First-principles data

1. cubic MgTi2Ir in Fm-3m: PET-OMAD-S (machine-learned potential) longitudinal speed of sound in a polycrystal 4.826 km/s, transverse speed of sound in a polycrystal 2.000 km/s, elastic Debye temperature 269.9 K
2. rhombohedral Ba5La3S8 in R-3m: r2SCAN+rVV10 reflectance (450 nm) 9 %, reflectance (550 nm) 5 %, reflectance (633 nm) 7 %, reflectance (650 nm) 7 %